We ran r2SCAN on orthorhombic MoGe2 (molybdenum digermanide) (Pnma) (for T = 300 K) and found that its upper cut-off frequency enclosing 50% of the integrated spectral thermal conductivity κ(ω) is 96 1/cm and its upper cut-off frequency enclosing 90% of the integrated spectral thermal conductivity κ(ω) is 201 1/cm.